Calculated properties

According to r2SCAN, quasi-harmonic to first order, GeSiO4 [I-4] has a c-axis CTE at 300 K (r2SCAN) of -5.8 10⁻⁶/K.